First-principles data

SevenNet-l3i5 (machine-learned potential) run on LaZrPt2Ge2 [P-3m1] finished: unit cell volume = 122.5 Å³, number of atoms in the cell = 6
DFT-r2SCAN run on GdO28Si8Y7 [#1] finished: unit-cell volume (44 atoms) = 564.1 Å³
DFT-r2SCAN run on Au3N (gold(I) nitride) [#221] finished: volume of the conventional unit cell = 78.52 Å³, number of atoms in the cell = 4, volume per atom = 19.63 Å³
rVV10 run on CoIrPt8 [P4/m] finished: volume of the conventional unit cell (Z = 1) = 157.2 Å³
DFT-PBEsol run on CGe4Si4Sn [#1] finished: unit cell volume = 195.9 Å³, number of formula units Z = 1, volume per atom = 19.59 Å³
DFT-r2SCAN run on Cu2Na2Te3Zn [#186] finished: conventional cell volume (16 atoms) = 401.3 Å³, volume per atom = 25.08 Å³
DFT-r2SCAN run on Ru2Si2Th [#139] finished: unit-cell volume = 172.6 Å³, number of atoms in the cell = 10
DFT-r2SCAN run on W3TeO12 [R-3] (remark: doubtful: two programs disagree under PBEsol) finished: unit cell volume (hexagonal axes) = 604.9 Å³, number of formula units Z = 3
DFT-HSE06 run on CuGe2RuSr [#119] finished: volume of the unit cell (Z = 2) = 189.1 Å³
MACE-MPA-0+D3(BJ) (machine-learned potential) run on La2O6PbSn [#146] finished: unit cell volume (hexagonal axes, 30 atoms) = 489.3 Å³, volume per atom = 16.31 Å³
DFT-r2SCAN run on CrPbS2 [#166] finished: unit cell volume (hexagonal axes) = 263.8 Å³, number of atoms in the cell = 12, volume per atom = 21.98 Å³
DFT-r2SCAN run on CoU [#199] finished: cell volume V (16 atoms) = 245.1 Å³, volume per atom = 15.32 Å³
DFT-PBEsol run on RbNa2TaSe4 [I-42m] finished: unit cell volume = 496.2 Å³, number of atoms in the cell = 16
revPBE run on InBr3 (indium(III) bromide) [#12] (remark: it relaxed far from the starting structure) finished: unit cell volume (Z = 4) = 750.9 Å³
MACE-MPA-0 (machine-learned potential) run on Ge2Pt3SiTa3 [#174] finished: volume of the unit cell = 143.3 Å³, number of formula units Z = 1, volume per atom = 15.92 Å³
r²SCAN+rVV10 run on AlCOSc [#166] finished: unit cell volume (hexagonal axes, Z = 6) = 281.5 Å³
HSE12s run on cubic triniobium tin finished: volume of the unit cell (8 atoms) = 147.4 Å³
PET-OMat-S (machine-learned potential) run on Al4CuRu [#166] finished: unit cell volume (hexagonal axes) = 299.1 Å³, number of atoms in the cell = 18, volume per atom = 16.62 Å³
EAM (force field) run on Cu5Ni3 [#65] finished: volume of the conventional unit cell (Z = 2) = 183.7 Å³
DFT-r2SCAN run on BaScSn [#129] finished: unit-cell volume = 205.6 Å³, number of atoms in the cell = 6, volume per atom = 34.26 Å³
DFT-r2SCAN run on mitrofanovite Pt3Te4 [R-3m] finished: cell volume (hexagonal axes) = 513.5 Å³, number of atoms in the cell = 21, volume per atom = 24.45 Å³
DFT-HSE06 run on AgPd2V [#123] finished: cell volume V = 59.95 Å³, number of atoms in the cell = 4
r²SCAN+SOC run on CrGe2Si2W [#38] finished: cell volume V (Z = 2) = 162.4 Å³
DFT-PBE run on FeRu3Sn2 [#164] finished: cell volume V = 94.08 Å³, number of formula units Z = 1